First-principles data

Calculations on RhPt₅ (C2/m) (uniaxial strain ε = +1.2% along [100]) with SevenNet-0 (machine-learned potential) yield a V/N of 15.5 Å³/atom.

Calculations on Se₀.₄₁Ge₀.₃₁As₀.₂₈ glass with r²SCAN+rVV10 (remark: a learned potential made the glass) yield a material density of 4.57 g/cm3.

Calculations on Hf₀.₇₇Ti₀.₁₃Si₀.₁Ox glass with r²SCAN+rVV10 (remark: a learned potential made the glass) yield a specific heat capacity in the harmonic approximation at 500 K of 0.369 J g⁻¹ K⁻¹ and a specific heat capacity in the harmonic approximation at 600 K of 0.382 J g⁻¹ K⁻¹.

With DFT (r2SCAN), we obtain for Hf₅Rh₆Pd (Immm) an imaginary part of the dielectric constant due to interband transitions at 0.5 eV of 60, an imaginary part of the dielectric constant due to interband transitions at 0.75 eV of 34, an imaginary part of the dielectric constant due to interband transitions at 1 eV of 30, an imaginary part of the dielectric constant due to interband transitions at 1.25 eV of 25, an imaginary part of the dielectric constant due to interband transitions at 1.5 eV of 23 and an imaginary part of the dielectric constant due to interband transitions at 2 eV of 16.

With DFT (r2SCAN), we obtain for Ag16Mg7InO32 (I-4) a magnetic moment of 0.00 μB per atom.

Calculations on HfMn₂Pt₉ (P4/mmm) with r²SCAN with spin–orbit coupling yield a magnetization due to electron spin of 0.60 T.

With DFT (r2SCAN), we obtain for Sr₃In₂Sn₄ (C2/m) an In 5s orbital occupancy per atom of 1.2, an In 5s-band center vs. EF (occupied states) of -5.60 eV, an In 5p orbital occupancy per atom of 2.1, an In 5p-band center vs. EF (occupied states) of -3.00 eV, a Sn 5s orbital occupancy per atom of 1.6 and a Sn 5s-band center vs. EF (occupied states) of -6.82 eV.

Calculations on LaThCo₄B₄ (041) (Cmmm) (without spin polarization) with DFT (r2SCAN) yield a specific surface energy of 2.08 J/m^2.

With DFT (r2SCAN), we obtain for CsTh₂Te₂S (P3̄m1) a magnetic moment of 0.00 μB per atom.

With PBEsol+DMFT, we obtain for Hf4PdPtNi2Si4 (Pm) a largest local d moment surviving at long times in the paramagnet of 0.027 Bohr magnetons and a max. instantaneous d moment of 1.022 Bohr magnetons.

With DFT (r2SCAN), we obtain for Fe₂Rh₉Cu (P4/mmm) an EFG Vzz (Fe) of -0.34 ×10²¹ V/m², an iron electric field gradient (EFG) asymmetry parameter of 0.00, an EFG Vzz (Cu) of 0.22 ×10²¹ V/m², a copper electric field gradient (EFG) asymmetry parameter of 0.00, a Cu quadrupolar coupling magnitude of 1.15 MHz and a highest-frequency Cu NQR line of 0.575 MHz.

Calculations on tetragonal Zn₃P₂ (001) grown on cubic Cu₃NbS₄ (100) with r²SCAN+rVV10 yield a minimum interfacial distance of 2.24 angstrom.

Calculations on CeTb₂YN₄ (P2/m) with hybrid DFT (HSE06) (remark: 4f moments left out) yield a size of the largest magnetic moment inside any cerium atomic sphere of 0.10 Bohr magnetons.

Calculations on MgGa₂SnN₄ (I4̄2m) (T/K = 300) with DFT (r2SCAN) yield a frequency below which phonons contribute 50% of κL in 100 nm grains of 114 cm⁻¹ and a frequency below which phonons contribute 90% of κL in 100 nm grains of 224 cm⁻¹.

With r²SCAN, harmonic, we obtain for Sc₂TaC₂ (C2/c) a maximum phonon frequency (r2SCAN) of 704 cm⁻¹, a lowest wavenumber of the cell-doubling phonons calculated with r2SCAN (negative if imaginary) of 86 cm⁻¹ and a r2SCAN upper-to-lower edge frequency ratio of the lowest phonon band gap (1 if no gap) of 1.317.

With GW (G0W0 from HSE06), we obtain for YAgOS (R3̄m) a calculated smallest direct gap of 2.338 eV.

Calculations on Tl2TbTmS4 (P2/m) with r²SCAN+rVV10 yield a ΔHf of -1.74 eV atom⁻¹.

Calculations on amorphous P15Ge5Te45S35 with r²SCAN+rVV10 (remark: a learned potential made the glass; the alloy has partly unmixed) yield a material density of 4.16 g/cm3.

Experimentally, La2Se3 (I-43d) has a formation enthalpy of -933.5 kJ/mol. With DFT (r2SCAN), we obtain for La₂Se₃ (C2/m) a ΔHf of -2.27 eV atom⁻¹.

Calculations on Ni₂RhSe₄ (P1̄) with DFT (r2SCAN) yield a small-sphere absorption in water over the 400–700 nm range of 18 μm²/μm³ and a small-sphere absorption in water over the 700–1350 nm range of 5.6 μm²/μm³.

With DFT (r2SCAN), we obtain for MgAl₂Si₂ (P3̄m1) a V/N of 19.1 Å³/atom.

With CHGNet 0.3.0+D3(BJ) (machine-learned potential), we obtain for SeF₆ (Im3̄m) (under 8 GPa) a lowest optical phonon frequency at Γ (imaginary shown as negative) of -127.6 cm⁻¹.

Calculations on the 99Ru Mössbauer effect in NaBa₃RuO₆ (R3̄c) with DFT (r2SCAN) yield a chemical isomer shift of Ru relative to ruthenium metal of 0.03 mm/s, a nuclear quadrupole coupling constant of ruthenium of -0.04 mm/s, an EFG Vzz (Ru) of -0.46 ×10²¹ V/m² and a ruthenium electric field gradient (EFG) asymmetry parameter of 0.00.

Calculations on spinel Co₂SiO₄ with r²SCAN+U yield a magnetic moment of 0.86 μB per atom.